B19 TiPd in Pmma was studied in r²SCAN0, where its spin moment of Ti equals 1.01 μB.